DFT results

crystal, symmetry, system, theory, remark, result, observed
Cd3Sn3S4Se2, P3m1, on the lattice of Pb3Sn3S4Se2, PBEsol, "doubtful: the cells may differ in a second way, such as a distortion that only some of them made, so their differences needn't come from the stated change", lowest zone-centre optic mode frequency (negative when imaginary) -47.02 cm⁻¹, -
V2Se9, C2/c, at 300 kelvin, r²SCAN+rVV10, -, median mean free path of heat carriers 20 nm; median heat-carrier speed 1.6 km s⁻¹; median relaxation time of heat-carrying phonons 12 ps, -
La2CuAl7, P-4m2, -, r2SCAN, -, heat of formation -0.42 eV per atom, -
Ba7Ge3N2, Cmmm, -, r2SCAN, -, ρλ along the worst axis 337 ×10⁻¹⁶ Ω m², -
lanthanum titanium oxynitride, P1, -, r2SCAN, -, average Bader volume per La atom 17.7 Å3; average Bader volume per Ti atom 6.9 Å3; average Bader volume per O atom 12.1 Å3; average Bader volume per N atom 12.8 Å3, -
(XeF2)(IF5), I4/m, (100) surface, r²SCAN+rVV10, -, E_surf 0.19 J/m2, -
Ni3N, P6322, -, r2SCAN, -, a-axis CTE at room temperature 9.2 ppm/K; linear thermal expansion coefficient αb at room temperature 9.2 ppm/K; coefficient of thermal expansion (CTE) in the c direction at room temperature 10.8 ppm/K, "Ni3N (hexagonal, P6322): linear thermal expansion coefficient = 13 10⁻⁶/K"
YPuI6, C2, -, r²SCAN+rVV10, -, E above hull 8 meV per atom; atomisation energy per atom 3.61 eV per atom; crystallographic density Dx 5.20 g/cm^3; spin-orbit-corrected formation energy per atom -1.482 eV per atom, -